Calculated properties

crystal & space group & functional & result \\
\hline
Ba3ZrTi2O9 & P-3m1 & rigid-ion Morse (force field) & volume of the unit cell 201.3 Å³; number of formula units Z 1 \\
CSi3 & R3m & GFN1-xTB (tight binding) & volume of the unit cell (hexagonal axes, Z = 3) 195.3 Å³ \\
Ag3HF2 & P-3m1 & MS0 & volume of the unit cell (Z = 1) 78.23 Å³; volume per atom 13.04 Å³ \\
VCo3Si4 & R3 & r2SCAN meta-GGA & volume of the unit cell (hexagonal axes, 24 atoms) 274.1 Å³; volume per atom 11.42 Å³ \\
CaPdAuGa2 & P4/nmm & DFT (PBEsol) & volume of the unit cell (10 atoms) 190.1 Å³; volume per atom 19.01 Å³ \\
tetragonal spinel ZnV2O4 & - & MACE-MPA-0 (machine-learned potential) & volume of the unit cell (28 atoms) 314.5 Å³ \\
Sc3MgZn4 & I4/mmm & r2SCAN meta-GGA & volume of the unit cell (16 atoms) 287.4 Å³ \\
MoSTe & R3m & PBE+D3(BJ) & volume of the unit cell (hexagonal axes) 180.4 Å³; number of atoms in the cell 9 \\
Na2ScZrS4 & P2/m & r2SCAN meta-GGA & volume of the unit cell 159.4 Å³; number of atoms in the cell 8 \\
Mo7(PO4)2(P2O7)5 & C2/m & r2SCAN+U & volume of the unit cell (Z = 2) 1648 Å³ \\
Hf2BN & P-6m2 & r2SCAN meta-GGA & volume of the unit cell 198.1 Å³; number of formula units Z 4 \\
Bi3O4Cl & P4/mmm & DFT (PBE) & volume of the unit cell 145.1 Å³; number of atoms in the cell 8; volume per atom 18.14 Å³ \\
PdAuSn4 & P4/mmm & DFT (PBEsol) & volume of the unit cell (6 atoms) 141.0 Å³; volume per atom 23.50 Å³ \\
RbNaMg2As2 & P4mm & BLYP & volume of the unit cell (6 atoms) 174.6 Å³ \\
MgCdZn5Se7 & R3m & DFT (PBEsol) & volume of the unit cell (hexagonal axes) 992.6 Å³; number of atoms in the cell 42 \\
MgCd2BeTe4 & Pm & r2SCAN+D4 & volume of the unit cell 248.6 Å³; number of formula units Z 1 \\